With DFT-PBEsol, we obtain for Sc3Ni2Ga [#123] a unit cell volume (Z = 1) of 97.42 Å³. With DFT-PBEsol, we obtain for InAl2Ga2BP6 [#8] a unit cell volume of 468.4 Å³ and a number of atoms in the cell of 24. Calculations on L12 PdAu3 with DFT-PBE yield a unit cell volume (4 atoms) of 68.97 Å³ and a volume per atom of 17.24 Å³. Calculations on Cu2HfTe3 [#44] with DFT-r2SCAN yield a unit cell volume of 342.6 Å³ and a number of formula units Z of 2. Calculations on La4PTe2Se [#10] with DFT-PBEsol yield a unit cell volume (8 atoms) of 237.6 Å³ and a volume per atom of 29.70 Å³. With PET-OMat-S (machine-learned potential), we obtain for BaSrH3I [#12] a unit cell volume of 531.3 Å³ and a number of formula units Z of 4. Calculations on SrOs2O6 [P-31m] with r2SCANh yield a unit cell volume (Z = 1) of 124.1 Å³ and a volume per atom of 13.79 Å³. With DFT-r2SCAN, we obtain for Sc3SeP2 [Immm] a unit cell volume (12 atoms) of 231.3 Å³. With EAM (force field), we obtain for Mg2Au2Al [#12] (remark: doubtful: it relaxed to a cell whose proportions differ from the given one's by over 8%) a unit cell volume (Z = 2) of 204.0 Å³. With DFT-r2SCAN, we obtain for Mn3CrO6 [#206] a unit cell volume (80 atoms) of 822.4 Å³. Calculations on MgZn2Be2Te5 [#156] with r2SCAN+rVV10 yield a unit cell volume of 258.3 Å³ and a number of atoms in the cell of 10. Calculations on MgCu2ZnO4 [#25] with rev-vdW-DF2 yield a unit cell volume of 88.16 Å³ and a number of atoms in the cell of 8.